First-principles data

Calculations on the (100) face of Mn-Fe compound MnFe5 in No. 38 (terminated by MnFe2 over 3 Fe) with DFT (r2SCAN) yield a work function of 4.7 eV.
Calculations on the (100) surface of HfNi2Cu in I4/mmm (7.5 Å film) with hybrid DFT (HSE06) yield a work function of 4.0 eV.